At the GGA-PBEsol level, monoclinic Li2Ge2Te3 in No. 12 shows a volume of the conventional unit cell (14 atoms) of 392.4 Å³ and a volume per atom of 28.03 Å³. According to HSE, Pt4NbW3 in I4/mmm has a volume of the conventional unit cell (16 atoms) of 244.8 Å³ and a volume per atom of 15.30 Å³. At the r²SCAN level, cubic RbKO in No. 216 shows a volume of the conventional unit cell of 282.8 Å³ and a number of atoms in the cell of 12. According to GGA-PBE, Na2PtO3 in C2/m has a volume of the conventional unit cell of 280.3 Å³, a number of atoms in the cell of 24 and a volume per atom of 11.68 Å³. At the GGA-PBE level, orthorhombic BaCoGe2 in No. 62 shows a volume of the conventional unit cell (16 atoms) of 381.3 Å³. At the SOGGA level, monoclinic CsKO2Cl in No. 8 shows a volume of the conventional unit cell (Z = 2) of 264.8 Å³ and a volume per atom of 26.48 Å³. According to GGA-PBEsol, orthorhombic Zr6MnAu in No. 47 has a volume of the conventional unit cell of 158.3 Å³, a number of atoms in the cell of 8 and a volume per atom of 19.79 Å³. At the PET-OMat-S (machine-learned potential) level, tetragonal ordered BaHf0.25Zr0.25Ti0.5O3 in No. 139 shows a volume of the conventional unit cell of 562.2 Å³ and a number of atoms in the cell of 40.